| Crystal | Symmetry | Functional | Remark | Result |
|---|---|---|---|---|
| TiMoRuPt | Pmmm | PET-MAD-S 1.6 (machine-learned potential) | - | unit-cell volume (Z = 1) 59.57 Å³ |
| MgBi2Te4 | R-3m | PET-MAD-S 1.6+D3(BJ) (machine-learned potential) | - | unit-cell volume (hexagonal axes, Z = 3) 677.0 Å³; volume per atom 32.24 Å³ |
| Sr2YPaAs4 | P2/m | r2SCAN+rVV10 | - | unit-cell volume (Z = 1) 219.8 Å³ |
| BaSrZr2O6 | P4/mmm | PBE | - | unit-cell volume 148.3 Å³; number of formula units Z 1 |
| MoIr3 | Pmmn | r2SCAN | - | unit-cell volume (Z = 2) 115.4 Å³ |
| CaGa2Al2 | I4/mmm | r2SCAN | - | unit-cell volume (10 atoms) 197.0 Å³ |
| BaGaAlTe4 | P4/nbm | r2SCAN+rVV10 | - | unit-cell volume (Z = 2) 487.1 Å³ |
| MgCu2SiS4 | I-42m | PET-OMat-S (machine-learned potential) | - | unit-cell volume 302.9 Å³; number of formula units Z 2; volume per atom 18.93 Å³ |
| TaSi2 | Cmcm | PET-OMAD-S (machine-learned potential) | doubtful: it relaxed to a cell whose proportions differ from the given one's by over 8% | unit-cell volume (12 atoms) 175.1 Å³ |
| LiGd3SiS7 | P63 | r2SCAN | - | unit-cell volume 489.1 Å³; number of atoms in the cell 24 |
| PbSiN2 | I-42d | WC | - | unit-cell volume 216.8 Å³; number of formula units Z 4; volume per atom 13.55 Å³ |
| molybdenum (Mo) | - | r2SCAN | - | unit-cell volume 31.40 Å³; number of atoms in the cell 2 |
| Zr2V3Ir | R-3m | r2SCAN+SOC | - | unit-cell volume (hexagonal axes) 296.9 Å³; number of atoms in the cell 18; volume per atom 16.50 Å³ |
| LiMg7 | P-6m2 | PBEsol | - | unit-cell volume (8 atoms) 176.2 Å³ |
| Ba6Ni2O9 | I4/m | r2SCAN+U | - | unit-cell volume (34 atoms) 606.9 Å³ |
| Ga3P2As | I-4m2 | PBEsol | - | unit-cell volume 250.8 Å³; number of atoms in the cell 12 |
| Ti2Fe3Ir | P63/mmc | r2SCAN | - | unit-cell volume 166.7 Å³; number of formula units Z 2; volume per atom 13.89 Å³ |
| RbYO2 | P63/mmc | HSE06 | - | unit-cell volume (8 atoms) 136.2 Å³ |
| CO2 | P42/mnm | SevenNet-0+D3(BJ) (machine-learned potential) | doubtful: it relaxed to a cell whose proportions differ from the given one's by over 8% | unit-cell volume 86.35 Å³; number of formula units Z 2 |
| YZnGaGe | P-3m1 | r2SCAN | - | unit-cell volume 163.2 Å³; number of atoms in the cell 8; volume per atom 20.40 Å³ |
| Zr6Ga2B | P-62m | r2SCAN | - | unit-cell volume 174.5 Å³; number of formula units Z 1; volume per atom 19.39 Å³ |
| MgZnZrTiN4 | P2/m | PET-MAD-S 1.6 (machine-learned potential) | - | unit-cell volume 84.85 Å³; number of formula units Z 1 |
| ZrSi5C6 | P31m | GFN1-xTB (tight binding) | - | unit-cell volume (Z = 1) 143.9 Å³; volume per atom 11.99 Å³ |
| AgAlTe2 | I-42d | r2SCAN | - | unit-cell volume (Z = 4) 493.1 Å³ |